{"compound": "amorphous Fe79B14W7", "method": "DFT-r2SCAN", "remark": "a learned potential made the glass", "vibrational entropy at 300 K [k_B per atom]": 3.21, "E_ZPE [meV per atom]": 44.6}